DFT results

* CsC2O2 (C2/m, #12): r2SCAN enthalpy of formation -1.1 eV/atom
* Hf4Mn7Bi4 (P-3m1): r2SCAN enthalpy of formation -0.1 eV/atom
* FrFeF6 (R-3, #148): SCAN+rVV10 enthalpy of formation -2.4 eV/atom
* Ca2NiCoO6 (I4/m): r2SCAN+U enthalpy of formation -1.8 eV/atom
* Hf3Rh5 (Pbam, #55): r2SCAN enthalpy of formation -0.9 eV/atom
* CaAgGe2 (P2_1/m, #11): r2SCAN enthalpy of formation -0.4 eV/atom
* In7P3As4 (R3m, #160): GAM (remark: doubtful: it includes the strain energy of another functional's geometry) enthalpy of formation -0.1 eV/atom
* LaAl (Cmcm, #63): PET-MAD (a learned potential that was trained on r2SCAN), at its own relaxed structure and not DFT's enthalpy of formation -0.5 eV/atom
* BaCuZnIn (R3m, #160): PBEsol enthalpy of formation -0.2 eV/atom
* Hf2ZrW3N6 (P-62m): PET-OMat-S (machine-learned potential) enthalpy of formation -0.9 eV/atom
* TiWNbC3 (P3m1, #156): N12 enthalpy of formation -0.5 eV/atom
* TlPb2IrO8 (Cmmm): r2SCAN enthalpy of formation -0.9 eV/atom